Calculated properties

Within PBE, rhombohedral BaAu4Sb2 (R-3m) is found to have a cell volume V (hexagonal axes, Z = 3) of 533.7 Å³ and a volume per atom of 25.41 Å³.
cubic PdTe2 (Pa-3) was studied in PBE, where its unit cell volume (12 atoms) equals 299.0 Å³.
Within r2SCAN+rVV10, tetragonal ScAsTe (P4/nmm) is found to have a unit cell volume of 132.2 Å³ and a number of formula units Z of 2.
Within PBEsol, Al5P3AsSb (R3m) is found to have a cell volume V (hexagonal axes) of 674.7 Å³ and a number of atoms in the cell of 30.
Within PBEsol, orthorhombic Ir4RhCu2 (Immm) is found to have a unit cell volume (Z = 2) of 186.2 Å³ and a volume per atom of 13.30 Å³.
Within r2SCAN+rVV10, CsNbCl6 (F-43m) is found to have a volume of the unit cell of 1033 Å³ and a number of atoms in the cell of 32.
tetragonal Sr4PbS5 (I4/mmm) was studied in r2SCAN, where its cell volume V (20 atoms) equals 548.2 Å³.
Within r2SCAN, tetragonal FeV2O6 (P42/mnm) is found to have a conventional cell volume (Z = 2) of 176.4 Å³.
tetragonal HgBr (I4/mmm) was studied in r2SCAN+D4, where its cell volume V (8 atoms) equals 245.4 Å³.
Within MS2, tetragonal MgHfGa2 (P4/mmm) is found to have a volume of the unit cell (4 atoms) of 69.48 Å³ and a volume per atom of 17.37 Å³.
Within r2SCAN, LuIn2Te2S2 (Cm) is found to have a unit cell volume (Z = 2) of 392.4 Å³ and a volume per atom of 28.03 Å³.
Within optB88-vdW, rhombohedral SnGeBi2Te5 (R3m) is found to have a unit cell volume (hexagonal axes, Z = 3) of 951.0 Å³.